{"formula": "C9H12F9OP", "sg": "R3c", "xc": "r2SCAN+rVV10", "E(VB) − E(VB−1) [eV]": 0.00}
{"formula": "CaLa2ZrO6", "sg": "R3", "xc": "r²SCAN", "E(VB) − E(VB−1) [eV]": 0.05}
{"formula": "SnP2S6", "sg": "R3", "xc": "r2SCAN+rVV10", "E(VB) − E(VB−1) [eV]": 0.02}
{"formula": "RbBeAs", "sg": "C2/m", "xc": "r2SCAN+rVV10", "E(VB) − E(VB−1) [eV]": 0.39}